crystal  symmetry  method  result
orthorhombic Ca<sub>3</sub>AlAs<sub>3</sub>  Pnma  DFT (r2SCAN)  square root of the per-axis mean-square displacement (MSD) of Ca at 0 K 0.053 angstrom; square root of the per-axis mean-square displacement (MSD) of Al at 0 K 0.053 angstrom; square root of the per-axis mean-square displacement (MSD) of As at 0 K 0.043 angstrom
rhombohedral Zr<sub>3</sub>Al<sub>4</sub>C<sub>6</sub>  R-3m  DFT (r2SCAN)  square root of the per-axis mean-square displacement (MSD) of Zr at 0 K 0.031 angstrom; square root of the per-axis mean-square displacement (MSD) of Al at 0 K 0.045 angstrom; square root of the per-axis mean-square displacement (MSD) of C at 0 K 0.052 angstrom
NiSb2F12  P-1  r2SCAN+U+rVV10  square root of the per-axis mean-square displacement (MSD) of Ni at 0 K 0.042 angstrom; square root of the per-axis mean-square displacement (MSD) of Sb at 0 K 0.035 angstrom; square root of the per-axis mean-square displacement (MSD) of F at 0 K 0.065 angstrom
rhombohedral Sc<sub>6</sub>NbO<sub>12</sub>  R-3  DFT (r2SCAN)  square root of the per-axis mean-square displacement (MSD) of Sc at 0 K 0.045 angstrom; square root of the per-axis mean-square displacement (MSD) of Nb at 0 K 0.039 angstrom; square root of the per-axis mean-square displacement (MSD) of O at 0 K 0.058 angstrom
SmPO4  P6422  DFT (r2SCAN)  square root of the per-axis mean-square displacement (MSD) of Sm at 0 K 0.032 angstrom; square root of the per-axis mean-square displacement (MSD) of P at 0 K 0.040 angstrom; square root of the per-axis mean-square displacement (MSD) of O at 0 K 0.059 angstrom
trigonal BaTiTeO<sub>6</sub>  P-31c  DFT (r2SCAN)  square root of the per-axis mean-square displacement (MSD) of Ba at 0 K 0.040 angstrom; square root of the per-axis mean-square displacement (MSD) of Ti at 0 K 0.042 angstrom; square root of the per-axis mean-square displacement (MSD) of Te at 0 K 0.031 angstrom; square root of the per-axis mean-square displacement (MSD) of O at 0 K 0.058 angstrom
orthorhombic Ga<sub>2</sub>GeO<sub>4</sub>F<sub>2</sub>  Pnma  DFT (r2SCAN)  square root of the per-axis mean-square displacement (MSD) of Ga at 0 K 0.036 angstrom; square root of the per-axis mean-square displacement (MSD) of Ge at 0 K 0.033 angstrom; square root of the per-axis mean-square displacement (MSD) of O at 0 K 0.052 angstrom; square root of the per-axis mean-square displacement (MSD) of F at 0 K 0.060 angstrom
Ni2PdO4  Cmmm  r2SCAN+U  square root of the per-axis mean-square displacement (MSD) of Ni at 0 K 0.039 angstrom; square root of the per-axis mean-square displacement (MSD) of Pd at 0 K 0.028 angstrom; square root of the per-axis mean-square displacement (MSD) of O at 0 K 0.052 angstrom
rhombohedral Mg<sub>2</sub>ScCr<sub>3</sub>S<sub>8</sub>  R-3m  DFT (r2SCAN)  square root of the per-axis mean-square displacement (MSD) of Mg at 0 K 0.056 angstrom; square root of the per-axis mean-square displacement (MSD) of Sc at 0 K 0.048 angstrom; square root of the per-axis mean-square displacement (MSD) of Cr at 0 K 0.042 angstrom; square root of the per-axis mean-square displacement (MSD) of S at 0 K 0.050 angstrom
orthorhombic RbAlSe<sub>2</sub>  Fddd  r2SCAN+rVV10  square root of the per-axis mean-square displacement (MSD) of Rb at 0 K 0.060 angstrom; square root of the per-axis mean-square displacement (MSD) of Al at 0 K 0.054 angstrom; square root of the per-axis mean-square displacement (MSD) of Se at 0 K 0.051 angstrom
monoclinic ThTe<sub>3</sub>  P2<sub>1</sub>/m  r2SCAN+rVV10  square root of the per-axis mean-square displacement (MSD) of Th at 0 K 0.032 angstrom; square root of the per-axis mean-square displacement (MSD) of Te at 0 K 0.042 angstrom
rhombohedral PdSnF<sub>6</sub>  R-3  DFT (r2SCAN)  square root of the per-axis mean-square displacement (MSD) of Pd at 0 K 0.038 angstrom; square root of the per-axis mean-square displacement (MSD) of Sn at 0 K 0.035 angstrom; square root of the per-axis mean-square displacement (MSD) of F at 0 K 0.066 angstrom
Be2Sn2AsP3  C2  DFT (r2SCAN)  square root of the per-axis mean-square displacement (MSD) of Be at 0 K 0.068 angstrom; square root of the per-axis mean-square displacement (MSD) of Sn at 0 K 0.036 angstrom; square root of the per-axis mean-square displacement (MSD) of As at 0 K 0.040 angstrom; square root of the per-axis mean-square displacement (MSD) of P at 0 K 0.048 angstrom
L12 VPt<sub>3</sub>  -  DFT (r2SCAN)  square root of the per-axis mean-square displacement (MSD) of V at 0 K 0.041 angstrom; square root of the per-axis mean-square displacement (MSD) of Pt at 0 K 0.028 angstrom
monoclinic SrAuO<sub>2</sub>  C2/m  DFT (r2SCAN)  square root of the per-axis mean-square displacement (MSD) of Sr at 0 K 0.042 angstrom; square root of the per-axis mean-square displacement (MSD) of Au at 0 K 0.033 angstrom; square root of the per-axis mean-square displacement (MSD) of O at 0 K 0.058 angstrom
MgZnTe2  Pna21  r2SCAN+rVV10  square root of the per-axis mean-square displacement (MSD) of Mg at 0 K 0.063 angstrom; square root of the per-axis mean-square displacement (MSD) of Zn at 0 K 0.051 angstrom; square root of the per-axis mean-square displacement (MSD) of Te at 0 K 0.042 angstrom
Cu2O(SeO3)  P213  DFT (r2SCAN)  square root of the per-axis mean-square displacement (MSD) of Cu at 0 K 0.043 angstrom; square root of the per-axis mean-square displacement (MSD) of Se at 0 K 0.039 angstrom; square root of the per-axis mean-square displacement (MSD) of O at 0 K 0.063 angstrom
CsCl-type SmTl  -  DFT (r2SCAN)  square root of the per-axis mean-square displacement (MSD) of Sm at 0 K 0.040 angstrom; square root of the per-axis mean-square displacement (MSD) of Tl at 0 K 0.040 angstrom
chalcopyrite BeSiAs<sub>2</sub>  I-42d  DFT (r2SCAN)  square root of the per-axis mean-square displacement (MSD) of Be at 0 K 0.066 angstrom; square root of the per-axis mean-square displacement (MSD) of Si at 0 K 0.046 angstrom; square root of the per-axis mean-square displacement (MSD) of As at 0 K 0.039 angstrom
perovskite SmScO<sub>3</sub>  -  DFT (r2SCAN)  square root of the per-axis mean-square displacement (MSD) of Sm at 0 K 0.032 angstrom; square root of the per-axis mean-square displacement (MSD) of Sc at 0 K 0.039 angstrom; square root of the per-axis mean-square displacement (MSD) of O at 0 K 0.056 angstrom
rhombohedral FeC<sub>4</sub>O<sub>4</sub>·2H<sub>2</sub>O  R-3  r2SCAN+U+rVV10  square root of the per-axis mean-square displacement (MSD) of Fe at 0 K 0.046 angstrom; square root of the per-axis mean-square displacement (MSD) of H at 0 K 0.138 angstrom; square root of the per-axis mean-square displacement (MSD) of C at 0 K 0.062 angstrom; square root of the per-axis mean-square displacement (MSD) of O at 0 K 0.073 angstrom
tetragonal Rb<sub>3</sub>ZnH<sub>5</sub>  I4/mcm  DFT (r2SCAN)  square root of the per-axis mean-square displacement (MSD) of Rb at 0 K 0.058 angstrom; square root of the per-axis mean-square displacement (MSD) of Zn at 0 K 0.055 angstrom; square root of the per-axis mean-square displacement (MSD) of H at 0 K 0.170 angstrom
orthorhombic MgFeF<sub>4</sub>  Cmmm  r2SCAN+U  square root of the per-axis mean-square displacement (MSD) of Mg at 0 K 0.051 angstrom; square root of the per-axis mean-square displacement (MSD) of Fe at 0 K 0.042 angstrom; square root of the per-axis mean-square displacement (MSD) of F at 0 K 0.063 angstrom